Calculated properties

formula; space group; case; theory; result
Au₈Zn₃Ga₂; Cmmm; -; r2SCAN; "mean Bader charge (Au) -0.43 e; mean Bader charge (Zn) 0.65 e; mean Bader charge (Ga) 0.76 e"
Cu₂InTeS₂; Cc; -; r2SCAN; bulk modulus 68 GPa
CrTi₃S₆; R-3; (0001)-oriented surface, terminated by 3 S, with Ti beneath; r2SCAN; work function 5.61 eV
KFeCr₂O₈; P-3; -; HSE06; calculated least direct gap 3.32 eV
1T-chromium ditelluride; -; in the unit cell of NbTe₂; TPSS; calculated band gap 0.00 eV
Mo₂SiO₇; C2; -; r²SCAN+rVV10; volume 11.4 Å³/atom
PbZn₂O₃; Immm; -; HSE06+BSE; "binding energy of the lowest direct exciton 0.317 eV; energy of the lowest bright exciton 2.653 eV; refractive index at 589 nm with excitons 2.795"
Sr₂BiFeO₆; I4/m; -; r²SCAN+U; "electrons per atom (filled shells, Bi 6s) 1.0; band centre from the valence band top (filled shells, Bi 6s) -9.53 eV; electrons per atom (filled shells, Bi 6p) 1.1; band centre from the valence band top (filled shells, Bi 6p) -4.66 eV; electrons per atom (filled shells, Fe 3d) 5.6; band centre from the valence band top (filled shells, Fe 3d) -5.95 eV"